[r2SCAN] pyrochlore mercury pyroantimonate: B/G = 2.19, speed of longitudinal sound waves = 5.65 km s⁻¹, transverse speed of sound = 3.01 km s⁻¹, average elastic wave velocity vm = 3.36 km s⁻¹, Debye temperature TD = 429 K, minimum lattice thermal conductivity κ_min = 1.2 W/m-K